BaCu2S2 in P-3m1 by r2SCAN meta-GGA => unit-cell volume (Z = 1) 100.4 Å³, volume per atom 20.08 Å³